According to r²SCAN, luzonite-type Ga3InP4 (P-43m, #215) has an energy above hull (E_hull) of 25 meV per atom, an atomization energy per atom of 3.52 eV atom⁻¹ and a crystal density of 4.31 g/cc.

At the r²SCAN+rVV10 level, C28H20N4O10 (P-1) shows an energy above hull (E_hull) of 302 meV per atom, an atomization energy per atom of 5.25 eV atom⁻¹ and a crystal density of 1.66 g/cc.

At the r²SCAN+rVV10 level, KSe4Tl2V (I-42m, #121) shows an energy above hull (E_hull) of 4 meV per atom, an atomization energy per atom of 3.51 eV atom⁻¹, a crystal density of 5.81 g/cc and a formation energy per atom including spin-orbit coupling of -0.803 eV atom⁻¹.

According to r²SCAN+rVV10, I2PdTe (P-1, #2) has an energy above hull (E_hull) of 6 meV per atom, an atomization energy per atom of 2.74 eV atom⁻¹, a crystal density of 6.47 g/cc and a formation energy per atom including spin-orbit coupling of -0.265 eV atom⁻¹.